{"formula": "Rh₁₂Sc₃Ta", "sg": "P4/mmm", "xc": "DFT (r2SCAN)", "calculated band gap with spin-orbit coupling [eV]": 0.00}
{"formula": "MgPd₂Te", "sg": "P4/mmm", "xc": "hybrid DFT (HSE06)", "calculated band gap with spin-orbit coupling [eV]": 0.00}
{"formula": "Ba₃Hf₂O₉Sc", "sg": "P3̄m1", "xc": "DFT (r2SCAN)", "calculated band gap with spin-orbit coupling [eV]": 0.00}
{"formula": "SrHf₀.₆₂₅Zr₀.₃₇₅O₃", "sg": "I4/mcm", "case": "configurationally random alloy", "xc": "hybrid DFT (HSE06)", "remark": "The cell didn't keep the structure that is given, since the atoms of one kind of site moved 0.35 Å together, so its values are those of a distorted form", "calculated band gap with spin-orbit coupling [eV]": 5.46, "calculated least direct gap [eV]": 5.74}
{"formula": "Ir₇La₃Ni₂", "sg": "R3̄m", "xc": "DFT (r2SCAN)", "calculated band gap with spin-orbit coupling [eV]": 0.00}
{"formula": "O₁₀Sr₄Ta₃", "sg": "I4/mmm", "xc": "DFT (r2SCAN)", "calculated band gap with spin-orbit coupling [eV]": 0.00}
{"formula": "InPd₁₂Sb₃", "sg": "P4/mmm", "xc": "DFT (r2SCAN)", "calculated band gap with spin-orbit coupling [eV]": 0.00}
{"formula": "Fe₂MoPt₅", "sg": "Pbam", "xc": "DFT (r2SCAN)", "calculated band gap with spin-orbit coupling [eV]": 0.00}